Simulation summary

Ba-Ag compound BaAg5 (P6/mmm, no. 191) | r2SCAN | (1/ρ)(dρ/dT) at 300 K 0.34 % per K | electrical resistivity at 77 K 4.8 μΩ-cm | ρ_wire (8 nm, 300 K, best of three axes) 20 μΩ-cm | current-weighted electron mean free path at 300 K 7.5 nm | Drude scattering time τ at 300 K 8.5 fs | κ_e (Wiedemann–Franz, 300 K) 34 W/(m K)